According to DFT (LDA), Ca<sub>4</sub>Ag<sub>2</sub>BiSbS<sub>8</sub> in C2/m, monoclinic (remark: doubtful: it includes the strain energy of another functional's geometry) has a ΔH<sub>f</sub> of -1.22 eV/atom.
According to DFT-HSE06, LuPd<sub>3</sub> in Pm-3m, cubic has a ΔH<sub>f</sub> of -1.03 eV/atom.
At the DFT-r2SCAN level, Y<sub>2</sub>W<sub>4</sub>Zn<sub>3</sub>C<sub>3</sub> in C2/c, monoclinic shows a ΔH<sub>f</sub> of -0.25 eV/atom.
According to DFT-r2SCAN, CaPtIn<sub>4</sub> in Cmcm, orthorhombic has a ΔH<sub>f</sub> of -0.59 eV/atom.
At the r2SCAN+rVV10 level, C<sub>2</sub>H<sub>8</sub>Cl<sub>2</sub>N<sub>4</sub>NiS<sub>2</sub> in Cc, monoclinic shows a ΔH<sub>f</sub> of -0.40 eV/atom.
At the DFT-r2SCAN level, NbWAu2 in Pmmm shows a ΔH<sub>f</sub> of 0.19 eV/atom.
According to r2SCAN+rVV10, C<sub>7</sub>H<sub>6</sub>O<sub>5</sub> in P2<sub>1</sub>/c, monoclinic has a ΔH<sub>f</sub> of -0.60 eV/atom.
At the HSEsol level, Na<sub>2</sub>S<sub>2</sub>O<sub>7</sub> in C2, monoclinic shows a ΔH<sub>f</sub> of -1.73 eV/atom. In experiments on Na2S2O7 (P-1), the formation enthalpy is -1925.1 kJ/mol (298 K).
At the vdW-DF3-opt2 level, Ga<sub>3</sub>AlAsBi<sub>3</sub> in Pmm2, orthorhombic shows a ΔH<sub>f</sub> of -0.03 eV/atom.
According to r2SCAN+U, Y3MnO6 in P-1 has a ΔH<sub>f</sub> of -3.46 eV/atom.
At the r2SCAN+rVV10 level, Tl3La2NdTe6 in C2/m shows a ΔH<sub>f</sub> of -1.30 eV/atom.
According to DFT-PBEsol, ordered Ba<sub>0.5</sub>Sr<sub>0.5</sub>O<sub>4</sub> in C2, monoclinic has a ΔH<sub>f</sub> of -1.12 eV/atom.
At the mBEEF level, Zr<sub>2</sub>TaRu<sub>6</sub>Zn<sub>3</sub> in Cmmm, orthorhombic (remark: doubtful: it includes the strain energy of another functional's geometry) shows a ΔH<sub>f</sub> of -0.34 eV/atom.
At the r2SCAN+rVV10 level, Mg<sub>3</sub>GaO in Pm-3m, cubic shows a ΔH<sub>f</sub> of -1.10 eV/atom.
According to DFT-r2SCAN, La<sub>2</sub>YSi<sub>2</sub> in P4/mbm, tetragonal has a ΔH<sub>f</sub> of -0.76 eV/atom.
According to r2SCAN+rVV10, Ga(NO<sub>2</sub>)(NO<sub>3</sub>)<sub>4</sub> in I-4, tetragonal has a ΔH<sub>f</sub> of -0.46 eV/atom.